First-principles data

Calculations on Pt2Co3Cu3 in C222, No. 21 with MACE-MPA-0 (machine-learned potential) yield a shear modulus (Hill average) of 72.32 GPa, a Young's modulus (Hill average) of 190.5 GPa, a highest zone-centre vibration of the computed cell of 233.6 cm⁻¹, a Poisson's ratio (Hill average) of 0.317, a longitudinal speed of sound in a polycrystal of 4.647 km/s and a transverse speed of sound in a polycrystal of 2.405 km/s.
With HSE06, we obtain for NiRhTeO6 in P42nm, No. 102 a calculated band gap of 1.50 eV.
With r2SCAN+U, we obtain for MnPaAsO6 in P-31c, No. 163 an energy above hull of 198 meV/atom, a density of 6.89 g/cm³ and a formation energy with spin-orbit coupling of -2.423 eV/atom.
Calculations on Rb2NbBr6 in I4/mmm, No. 139 with r2SCAN+rVV10 yield an electron mass (in the ab plane) of 1.9 m_e and an electron mass (along c) of 1.1 m_e.
Calculations on BaClF5 in P21/m, No. 11 with r2SCAN yield a bulk modulus of 32 GPa.
Calculations on CuAu-I In0.5Al0.5As with r2SCAN+SOC yield a undoped conductivity over relaxation time (600 K) of 3e-05 ×10¹⁸ per Ω m s and a undoped conductivity over relaxation time (900 K) of 0.0027 ×10¹⁸ per Ω m s.
With r2SCAN with HSE06 band edges, we obtain for the point defect Al_Si in Ca2SiS4 in Pnma, No. 62 a zero phonon line (electron capture at charge 0) of 3.33 eV, a relaxation energy (electron capture at charge 0) of 0.90 eV, a mean phonon energy (electron capture at charge 0) of 31 meV, a lower bound on the Huang Rhys factor (electron capture at charge 0) of 28.8, a classical barrier to nonradiative capture (electron capture at charge 0) of 1.63 eV and an emission peak if radiative (electron capture at charge 0) of 2.42 eV.
With TPSS, we obtain for ScSnN in P-6m2, No. 187 (at 10 GPa) a density of states within about 0.2 eV of the Fermi level of 0.219 states/eV per atom.